DFT results

BEEF-vdW run on Hf2PdAg [#225] finished: volume of the unit cell (16 atoms) = 308.2 Å³, volume per atom = 19.26 Å³
HSE06+D3(BJ) run on Sb2Se2Te [#160] finished: volume of the unit cell (hexagonal axes) = 404.1 Å³, number of formula units Z = 3
PET-MAD-S 1.6 (machine-learned potential) run on V2Ru3In [#123] finished: volume of the unit cell = 87.81 Å³, number of formula units Z = 1, volume per atom = 14.64 Å³
DFT-LDA run on MgBeI4 [#82] finished: volume of the unit cell (Z = 2) = 407.0 Å³
MACE-MPA-0 (machine-learned potential) run on YCd2PO6 [#148] finished: volume of the unit cell (hexagonal axes) = 349.9 Å³, number of formula units Z = 3
PET-OMAD-S (machine-learned potential) run on Pb3Cd2S5 [#166] finished: volume of the unit cell (hexagonal axes) = 694.3 Å³, number of formula units Z = 3
DFT (r2SCAN) run on Ti4GaAl5 [P4/m] finished: volume of the unit cell = 157.5 Å³, number of atoms in the cell = 10
DFT (PBE) run on CoAu2Ag [#25] finished: volume of the unit cell (4 atoms) = 65.78 Å³
DFT (r2SCAN) run on half-Heusler LiZnAs [F-43m] finished: volume of the unit cell (12 atoms) = 205.9 Å³
DFT (r2SCAN) run on Ti3Ru [#123] finished: volume of the unit cell (Z = 1) = 63.27 Å³
HSE06+D3 run on chalcopyrite ZnSiAs2 finished: volume of the unit cell = 332.8 Å³, number of atoms in the cell = 16
vdW-DF2 run on CrRh2S4 [#227] finished: volume of the unit cell = 1067 Å³, number of atoms in the cell = 56
DFT (PBE) run on PtPdCo2Si4 [Pm] finished: volume of the unit cell (8 atoms) = 107.6 Å³
DFT (PBE) run on PbCuPF [#123] finished: volume of the unit cell (Z = 1) = 78.46 Å³
DFT (PBEsol) run on Na2ScBO4 [#82] finished: volume of the unit cell = 188.2 Å³, number of atoms in the cell = 16
PET-MAD-S 1.6 (machine-learned potential) run on chalcopyrite BeSnAs2 finished: volume of the unit cell (Z = 4) = 356.1 Å³